Computed values

According to r2SCAN, tetragonal MoHf2Si2 (P4/mbm) has a density of 10.19 g/cm³, an energy above competing phases of -25 meV/atom, a cohesive energy of 6.35 eV/atom and a states at Fermi level of 0.27 per eV per atom. According to r2SCAN+D3(BJ)-ATM, the (001) surface of BaIrGe (P213) (10.1 Å film) has a work function of 2.66 eV.